Simulation summary

monoclinic I6 S1 Sn4 (space group C2/m)
functional: r²SCAN+rVV10
field gradient Vzz (S): 2.00 ×10²¹ V/m²
field gradient's asymmetry (S): 0.28
quadrupole coupling size (S): 3.35 MHz
highest NQR line (S): 1.70 MHz